DFT results

compound & symmetry & method & remark & result \\
\hline
orthorhombic CrCoGe & No. 63 & PET-OMat-S (machine-learned potential) & - & unit-cell volume (12 atoms) 146.0 Å³ \\
tetragonal Ca$_{4}$InSb & No. 123 & GGA-PBEsol & - & volume of the conventional unit cell 208.0 Å³; number of atoms in the cell 6 \\
MoSnS2Se2 & P-6m2 & BEEF-vdW & doubtful: it relaxed to a cell whose proportions differ from the given one's by over 8% & conventional cell volume (6 atoms) 140.8 Å³; volume per atom 23.46 Å³ \\
trigonal Ta$_{3}$Ir$_{3}$Cu$_{4}$ & No. 156 & r²SCAN & - & unit cell volume 146.0 Å³; number of formula units Z 1 \\
AlCrSbO6 & P-31c, trigonal & GGA-PBE & - & unit cell volume 181.8 Å³; number of atoms in the cell 18 \\
TaVO5 & Cmmm & GGA-PBE & - & unit cell volume 489.4 Å³; number of atoms in the cell 28; volume per atom 17.48 Å³ \\
cubic Mn3Ga & Fm-3m & OFR2 & - & conventional cell volume (16 atoms) 192.3 Å³ \\
orthorhombic SnTi$_{3}$N$_{4}$Cl$_{4}$ & No. 35 & PET-OMat-S+D3(BJ) (machine-learned potential) & - & conventional cell volume 413.4 Å³; number of formula units Z 2 \\